DFT results

Calculations on C2H9Cl2NNiO4 [P21] with r2SCAN+U+rVV10 yield an energy above hull of 66 meV/atom and a density of 2.21 g/cm³.

Calculations on Cl7Cs3Hg2 [#139] with r2SCAN+rVV10 yield an energy above hull of 0.0 meV/atom, a cohesive energy of 2.73 eV/atom, a density of 4.55 g/cm³ and a formation energy with spin-orbit coupling of -1.640 eV/atom.

With r2SCAN+rVV10, we obtain for AgAlSnSe4 [I-4] an energy above hull of 14 meV/atom, a cohesive energy of 3.61 eV/atom, a density of 5.06 g/cm³ and a formation energy with spin-orbit coupling of -0.580 eV/atom.

With r2SCAN+rVV10, we obtain for Ca3PSb [#8] an energy above hull of 60 meV/atom, a cohesive energy of 3.82 eV/atom, a density of 2.92 g/cm³ and a formation energy with spin-orbit coupling of -1.228 eV/atom.